First-principles data

Crystal; Symmetry; Theory; Remark; Result
Fe2IrO6; P4_2/mnm; r2SCAN; -; "conventional cell volume (18 atoms) 182.5 Å³; volume per atom 10.14 Å³"
CdMgHgZnS4; C2; r2SCAN; -; "conventional cell volume 372.5 Å³; number of atoms in the cell 16"
La2RhIn4Ge2; I4/mmm; r2SCAN; -; "conventional cell volume 438.6 Å³; number of formula units Z 2; volume per atom 24.37 Å³"
SrPt3Se4; Pm-3n; r2SCAN+rVV10; -; conventional cell volume (Z = 2) 343.0 Å³
Mg2Sc2MoWO8; C2/m; r2SCAN; not the ground state; "conventional cell volume 326.2 Å³; number of atoms in the cell 28"
A15 V3Ga; -; revPBE; -; "conventional cell volume 111.5 Å³; number of atoms in the cell 8"
CaBiBO4; C2/m; SevenNet-l3i5 (machine-learned potential); -; conventional cell volume (Z = 4) 388.7 Å³
HBr3; P2_1/m; LDA; -; "conventional cell volume 192.1 Å³; number of formula units Z 2"
AgGa5Se4S4; P-42m; r2SCAN+rVV10; -; conventional cell volume (14 atoms) 322.3 Å³
alpha-SnO; P4/nmm; optB88-vdW; -; "conventional cell volume 76.81 Å³; number of formula units Z 2; volume per atom 19.20 Å³"
TiPtSi2; Pmn2_1; PBEsol; -; conventional cell volume (Z = 2) 120.5 Å³
MgCd2ZnS4; I-4; r2SCAN+rVV10; -; "conventional cell volume 365.3 Å³; number of formula units Z 2"
LaNi3Cu2; P6/mmm; N12; -; "conventional cell volume 86.28 Å³; number of atoms in the cell 6"
TiSb2; I4/mmm; PET-OMat-S (machine-learned potential); -; "conventional cell volume 129.7 Å³; number of atoms in the cell 6"
ErV2SiC; Cmcm; PBE; -; "conventional cell volume 299.4 Å³; number of atoms in the cell 20"
Tl2Li3I5; C2/m; r2SCAN; -; "conventional cell volume (20 atoms) 692.1 Å³; volume per atom 34.61 Å³"